Computed values

r2SCAN+rVV10 gives cubic Hg₇BeSe₈ (mercury beryllium selenide) in F4̄3m, cubic a net spin moment of 0.00 μ_B/atom.
DFT-r2SCAN predicts that orthorhombic Sc₉Te₂ (scandium telluride) in Cmc2₁, orthorhombic has a net spin moment of 0.01 μ_B/atom.
HISS predicts that tetragonal Sm₄SbSe₃ in I4/mmm, tetragonal (-2% (001) biaxial strain) (remark: doubtful: the cells may be in different spin or electronic states, so their differences needn't come from the stated change) has a net spin moment of 2.88 μ_B/atom.
HSE06+D3 predicts that trigonal Ga₁₂PoS₁₁ in P31m, trigonal has a net spin moment of 0.00 μ_B/atom.
rMS-RPBEl gives rhombohedral MnS₂ (manganese sulfide) in R3̄m, rhombohedral a net spin moment of 1.00 μ_B/atom.
DFT-r2SCAN gives cubic Sc₂IrCo intermetallic in Fm3̄m, cubic a net spin moment of 0.10 μ_B/atom.
DFT-r2SCAN gives tetragonal TaV₂O₆ (tantalum vanadium oxide) in P4₂/mnm, tetragonal a net spin moment of 0.33 μ_B/atom.
DFT-r2SCAN predicts that rutile NbO₂ has a net spin moment of 0.00 μ_B/atom.
DFT-PBEsol gives the fergusonite SmNbO₄(010) surface (5.5 Å thick film) a net spin moment of 0.83 μ_B/atom.
HSEsol gives Cd4Se3S in Pmn21 a net spin moment of 0.00 μ_B/atom.
r2SCAN+rVV10 predicts that triclinic C₂₀H₂₈CoN₄O₁₂ in P1̄, triclinic has a net spin moment of 0.05 μ_B/atom.
DFT-r2SCAN gives rhombohedral Mn₃Ge₄S₃Se₄ in R3m, rhombohedral (remark: not the ground state) a net spin moment of 1.07 μ_B/atom.